r²SCAN+U predicts that MgInCrO4 [P4122, no. 91] has a hull distance of 42 meV/atom and a calculated density of 5.25 g cm⁻³.